DFT results

According to r²SCAN+rVV10, Fm-3m HfO2(110) on P21/c Ba3As14(010) has a work of separation per unit area of 0.606 J/m2, a minimum atom–atom distance between film and substrate of 2.54 Å and an interface dipole potential step ΔV of -1.48 eV. At the r²SCAN level, YAg2SnS4 (space group I-4m2, tetragonal) shows an EFG tensor eigenvalue Vzz for Y of -0.20 ×10²¹ V/m², a (Vxx − Vyy)/Vzz at the Y site of 0.02, an EFG tensor eigenvalue Vzz for Sn of -0.40 ×10²¹ V/m² and a (Vxx − Vyy)/Vzz at the Sn site of 0.09. At the r²SCAN level, ErTaC2 (space group R-3m) (remark: 4f moments left out) shows a net magnetic moment μ of 0.00 μB per atom. According to r²SCAN with HSE06 band edges, F replacing O in ordered Sn0.5Ge0.5O2 (space group I41md, tetragonal) (8b lattice site, (x, y, z) = (0, 0.19, 0.73), growth limit where this defect forms most easily) (remark: further charges may be stable) has a formation energy (charge +1, Fermi level at VBM) of -2.34 eV and a formation energy (charge 0, Fermi level at VBM) of 0.70 eV. At the r²SCAN level, NbMoN3 (space group Cmcm, orthorhombic) shows a volume of 11.3 A^3/atom. According to LDA, Mg2SnS3 (space group P-3m1, trigonal) has a min. optical phonon freq. at Γ (imag. as negative) of 77.69 cm⁻¹. According to r²SCAN, Y4Co4Ga (space group C2/m, monoclinic) has a bulk elastic modulus of 79 GPa. At the r²SCAN+SOC level, Ni2IrGa (space group P4/mmm, tetragonal) shows an orbital contribution to the Ir magnetic moment with spins oriented along the c axis of 0.050 μB. At the r²SCAN+U and HSE06 level, FePO4·H2O (space group C2/c, monoclinic) shows a max. polar LO freq. of 2978 cm⁻¹. At the r²SCAN+rVV10 level, the (101) surface of BiSc2O2 (space group I4/mmm, tetragonal) shows a workfunction of 4.11 eV. According to HSE06, TiV2O4 (space group Fd-3m, cubic) has a HSE06 bulk modulus of 181 GPa, a modulus of rigidity from HSE06 of 71 GPa and an elastic modulus E at the HSE06 level of 188 GPa. At the r²SCAN level, Sr3Al2Ge4 (space group C2/m, monoclinic) (remark: metallic, and in good metals electrons carry most of the heat) shows a B/G of 1.39, a longitudinal acoustic velocity of 4.70 km s⁻¹, a transverse wave speed cT of 2.85 km s⁻¹, an average sound speed v_avg of 3.15 km s⁻¹, a T_Debye of 323 K and a lower limit of lattice thermal conductivity of 0.68 W/mK. According to r²SCAN, Rh3Sn (space group P63/mmc, hexagonal) has a bulk resistivity times mean free path along the axis where the product is largest of 17.9 ×10⁻¹⁶ Ω m². At the r²SCAN and r²SCAN+rVV10 level, Ag2CdSiSe3S (space group Cm, monoclinic) shows a max. polar LO freq. of 503 cm⁻¹. At the r²SCAN+rVV10 level, K2PtAs2 (space group Cmcm, orthorhombic) shows a stiffness coefficient c11 of 43.7 GPa, a stiffness coefficient c12 of 18.1 GPa, a stiffness coefficient c13 of 7.3 GPa, a stiffness coefficient c22 of 41.8 GPa, a stiffness coefficient c23 of 25.5 GPa and a stiffness coefficient c33 of 52.4 GPa. At the r²SCAN+rVV10 level, K3Bi3NpSe8 (space group R-3m) shows a shortest Np–Se distance of 2.84 Å, a shortest Bi–Se distance of 2.95 Å and a shortest K–Se distance of 3.28 Å. At the r²SCAN+rVV10 shifted to the HSE06 gap level, CuGaI3Cl (space group P1, triclinic) shows a direct optical absorption onset E_onset at 1 μm⁻¹ of 3.19 eV, a computed absorption threshold measured from the band-gap energy of 0.04 eV, a direct optical absorption onset E_onset at 10 μm⁻¹ of 3.42 eV, a direct-transition absorption coefficient α(589 nm) of 0.00 per μm and a theoretical maximum power conversion efficiency of a 0.5 μm thick solar cell from direct absorption of 2.8 %. At the HSE06 level, Zr2CO (space group P4/mmm) shows a bulk elastic modulus of 239 GPa. At the r²SCAN+rVV10 level, YB12 (111) (Fm-3m) on a CrCl3 (0001) (R-3) substrate shows a minimum atom–atom distance between film and substrate of 3.16 Å. At the r²SCAN level, ScCuAs2 (space group I4/mmm, tetragonal) shows a reflectance at 450 nm of 50 %, a reflectance at 550 nm of 53 %, a reflectance at 633 nm of 54 % and a reflectance at 650 nm of 53 %. According to r²SCAN, Ni5Rh4 (space group I4/mmm, tetragonal) has a bandwidth of hyperbolic dispersion of 0.00 eV and an average imaginary part of the interband relative permittivity (800–2500 nm) of 63. According to r²SCAN+rVV10, CuBC4N4 (space group P-43m, cubic) has a density of 1.91 g/cm^3, a signed distance to the hull of all other phases (positive above) of 516 meV per atom and an atomization energy per atom of 5.82 eV per atom. As measured, it has a density of 1.849 g/cm³ (from X-ray cell). At the r²SCAN+U level, BaSrLaWO6 (space group P222) shows an E_hull of 88 meV per atom and a density of 6.85 g/cm^3. According to vdW-DF2, Mg2MnRh3 (space group P4/mmm, tetragonal) has a mean density of states in a window of roughly ±0.4 eV centred on EF of 0.741 states/eV per atom and a maximum local spin moment of 3.071 μB. According to r²SCAN+rVV10, GeTe2 (space group C2/c, monoclinic) has a reflectance at 450 nm of 34 %, a reflectance at 550 nm of 33 %, a reflectance at 633 nm of 32 % and a reflectance at 650 nm of 33 %. At the r²SCAN level, the TiSi2/InAs (001) contact shows a specific interface energy γi of 1.09 J/m2. According to r²SCAN, Th2CH (space group P3m1, trigonal) has an EFG tensor eigenvalue Vzz for C of -0.26 ×10²¹ V/m², a (Vxx − Vyy)/Vzz at the C site of 0.00 and an EFG tensor eigenvalue Vzz for H of 0.01 ×10²¹ V/m². According to r²SCAN, VW14Mo (space group Cmmm, orthorhombic) (remark: metallic, and in good metals electrons carry most of the heat) has a B/G of 2.03, a longitudinal acoustic velocity of 5.35 km s⁻¹, a transverse wave speed cT of 2.92 km s⁻¹, an average sound speed v_avg of 3.25 km s⁻¹, a T_Debye of 387 K and a lower limit of lattice thermal conductivity of 0.99 W/mK. According to r²SCAN+rVV10, FeAl3Si2 (001) (Pbcn) on a TiC (100) (Fm-3m) substrate has a work of separation per unit area of 3.05 J/m2, a minimum atom–atom distance between film and substrate of 1.90 Å and a contact potential difference of 0.0708 eV. At the r²SCAN level, Sr2MgIn (space group Fm-3m, cubic) shows a 5s-projected electron count per In site in the occupied bands of 1.6, a DOS-weighted average of E − EF over occupied In 5s states of -5.05 eV, a 5p-projected electron count per In site in the occupied bands of 3.5 and a DOS-weighted average of E − EF over occupied In 5p states of -0.99 eV. According to r²SCAN+rVV10, Ba2RhZnN (space group P4/mmm, tetragonal) has a N NQCC (absolute value) of 1.97 MHz and a highest NQR transition frequency for N of 1.48 MHz. According to r²SCAN, VIr5 (space group Cmmm, orthorhombic) has an ε2 at 0.5 eV excluding the intraband (Drude) term of 149, an ε2 at 0.75 eV excluding the intraband (Drude) term of 119, an ε2 at 1 eV excluding the intraband (Drude) term of 83, an ε2 at 1.25 eV excluding the intraband (Drude) term of 72, an ε2 at 1.5 eV excluding the intraband (Drude) term of 54 and an ε2 at 2 eV excluding the intraband (Drude) term of 43.